Calculated properties

Compound; Space group; Method; Result
Ni7Be; Fm-3m; r²SCAN; "volume of the unit cell 326.7 Å³; number of atoms in the cell 32"
WGaP; C2; r²SCAN; "cell volume 259.9 Å³; number of atoms in the cell 18"
Ba3YPd4; P21/m; r²SCAN; unit cell volume (Z = 2) 456.5 Å³
Mg2Zn2S3Se; Pm; RPBE; conventional cell volume (8 atoms) 187.1 Å³
ScAlB2N4; Pm; PET-MAD-S 1.6 (machine-learned potential); "unit-cell volume 70.83 Å³; number of formula units Z 1"
Li2PdBr6; R-3; BEEF-vdW; "unit cell volume (hexagonal axes, Z = 3) 747.1 Å³; volume per atom 27.67 Å³"
SrReO4; Cmcm; HSE; "volume of the conventional unit cell 329.0 Å³; number of formula units Z 4"
CsBaBr3; I4/mcm; r²SCAN; "cell volume V 925.4 Å³; number of atoms in the cell 20"
SnZnO2; P4mm; PBE+D3(BJ); "volume of the unit cell 67.06 Å³; number of formula units Z 1"
NiInTeO6; P42nm; r2SCAN+U; unit-cell volume (Z = 2) 204.5 Å³
CSi3; R3m; DFT-LDA; "volume of the unit cell (hexagonal axes) 170.1 Å³; number of formula units Z 3; volume per atom 14.18 Å³"
ordered chalcopyrite ZnSnP2; -; GGA-PBEsol; volume of the conventional unit cell (Z = 4) 356.5 Å³